Computed values

[PET-OMat-S (machine-learned potential)] bct Sn (I4/mmm) (remark: doubtful: it relaxed to a cell whose proportions differ from the given one's by over 8%): unit cell volume = 55.73 Å³, number of atoms in the cell = 2, volume per atom = 27.86 Å³
[DFT-r2SCAN] ZrTa4H2S (P4/nmm): unit cell volume (Z = 2) = 238.2 Å³, volume per atom = 14.89 Å³
[rev-vdW-DF2] Ca-Ag-Cd compound Ca2AgCd (Fm-3m): unit cell volume = 415.1 Å³, number of formula units Z = 4
[r2SCANh] ZnTa2O6 (zinc tantalum oxide) (P321): cell volume V = 309.1 Å³, number of formula units Z = 3
[DFT-HSE06] GaNbO4 (gallium niobium oxide) (F-43m): volume of the conventional unit cell (Z = 4) = 595.0 Å³, volume per atom = 24.79 Å³
[DFT-r2SCAN] HfTi3Si2C6 (P3m1): cell volume = 151.6 Å³, number of formula units Z = 1, volume per atom = 12.63 Å³
[DFT-r2SCAN] Y-Cd-In-Sn compound YCdInSn (Pmmm): volume of the conventional unit cell = 97.52 Å³, number of formula units Z = 1
[DFT-PBEsol] Ni-Pd compound Ni7Pd (Fm-3m): unit cell volume = 351.5 Å³, number of formula units Z = 4, volume per atom = 10.98 Å³
[r2SCAN+rVV10] As4Te4SeS (P2/m): volume of the unit cell = 261.5 Å³, number of atoms in the cell = 10
[DFT-PBEsol] CaZn2S2Se (P3m1): unit-cell volume (6 atoms) = 141.6 Å³, volume per atom = 23.60 Å³
[DFT-PBE] W-Ru-In compound WRu2In (Fm-3m): cell volume = 252.7 Å³, number of atoms in the cell = 16
[SevenNet-0 (machine-learned potential)] ZrNbNi2Ge2 (Pmn21): conventional cell volume = 181.8 Å³, number of formula units Z = 2
[r2SCAN+U] Cu2Cd3O5 (Immm): unit-cell volume = 236.4 Å³, number of atoms in the cell = 20
[DFT-r2SCAN] La-Rh-In compound La2Rh2In (Cmce): unit cell volume (Z = 4) = 476.5 Å³, volume per atom = 23.82 Å³
[DFT-PBEsol] PbMgSnS3 (lead magnesium tin sulfide) (Imm2): cell volume (Z = 2) = 270.6 Å³, volume per atom = 22.55 Å³
[DFT-r2SCAN] RaBi2Nb2O9 (Fmm2): unit-cell volume (56 atoms) = 819.3 Å³